Calculated properties

- L10 manganese aluminum: HSE06 (remark: doubtful) volume of the conventional unit cell 30.46 Å³, number of formula units Z 1
- Al₅InZn₃Se₁₂ (space group C2): r2SCAN+rVV10 volume of the conventional unit cell 1018 Å³, number of atoms in the cell 42
- Co₂MgO₃ (space group Imm2): rigid-ion Morse (force field) (remark: not the ground state) volume of the conventional unit cell (12 atoms) 144.6 Å³
- HgNa₃ (space group P6₃/mmc): r2SCAN+rVV10 volume of the conventional unit cell 235.4 Å³, number of formula units Z 2